DFT results

Crystal	Space group	Case	Functional	Remark	Result
HfNiPdAl	P63mc	-	DFT (r2SCAN)	-	C11 258 GPa; C12 128 GPa; C13 116 GPa; C33 261 GPa; C44 56.6 GPa
InCo₄O₈	Cm	-	r2SCAN+U	-	first-neighbor distance r(Co–O) 1.85 Å; first-neighbor distance r(In–O) 2.00 Å
Sr3CaSO3	Pm-3m	-	hybrid DFT (HSE06)	-	calculated bandgap 4.08 eV
SnCa₃Se₄	P4/mmm	-	Boltzmann equation in r2SCAN	-	proportion of κL due to wave-like phonon tunnelling at 300 K (Boltzmann equation, r2SCAN) 7.94 %; κL anisotropy (max/min) at 300 K from the r²SCAN phonon BTE 2.25; lowest directional κL at 300 K (r2SCAN, phonon BTE) 1.68 W/(m·K); mean fractional phonon linewidth at T = 300 K from r²SCAN Boltzmann transport calculations 3.91 %; direction-averaged lattice contribution to the thermal conductivity at 300 K from Boltzmann transport theory at the r2SCAN level 3.08 W/(m·K)
ZnHg₂Se₃	Cc	hydrogen interstitial	a hydrogen-like model (on r2SCAN+rVV10's band mass)	a hydrogen-like estimate	energy separation between the deepest defect level and the nearest band edge 0.00 eV; donor depth below Ec 0.00 eV
NiPt₂Ge	Fmmm	-	DFT (r2SCAN)	-	L* (CIELAB colour) 81; CIELAB a* 0.00; CIELAB yellow-blue coordinate b* 2; chroma (C*ab) 2
AlIrCl₆	C2/m	-	rev-vdW-DF2	doubtful	me* 4.16 mₑ
Sc6Ni5Sn	Cmmm	-	DFT (r2SCAN)	-	occupation n_3d per Sc atom 1.9; centre of gravity of the occupied Sc 3d states with respect to the Fermi energy -2.09 eV; occupation n_3d per Ni atom 8.9; centre of gravity of the occupied Ni 3d states with respect to the Fermi energy -1.94 eV; occupation n_5s per Sn atom 1.4; centre of gravity of the occupied Sn 5s states with respect to the Fermi energy -8.25 eV
GaScO₃	R32	-	r2SCAN+D3(BJ)-ATM	-	min. optical phonon freq. at Γ (imag. as negative) 177.3 1/cm; orientationally averaged electronic relative permittivity εr,∞ 4.247; zero-frequency electronic refractive index (directional average) 2.061; Δn (ne − no) -0.066
ThBaTl₂Se₄	P2/m	-	r2SCAN+rVV10	-	energy offset between the first and second valence bands 0.85 eV
Sr2Cu2PuS5	C2/m	-	DFT (r2SCAN)	-	average volume per atom 21.7 Å³ per atom
CdLaSbO	P4/nmm	-	DFT (r2SCAN)	-	average volume per atom 23.1 Å³ per atom
Mn3Fe3Ge2	P-6m2	-	DFT (r2SCAN)	-	μ_Fe 2.73 μB
Ba4AlP4	P42/nmc	-	r2SCAN+rVV10	-	Ba 5d partial density of states at the Fermi level per eV per Ba atom 0.26; Al 3p partial density of states at the Fermi level per eV per Al atom 0.009; P 3p partial density of states at the Fermi level per eV per P atom 1.41
AuNaC₂	P4/mmm	-	DFT-PBEsol	-	average volume per atom 17.9 Å³ per atom
cubic Yb₄As₃	-	-	DFT (r2SCAN)	-	average partial charge on ytterbium by Bader partitioning 1.42 e; average partial charge on arsenic by Bader partitioning -1.90 e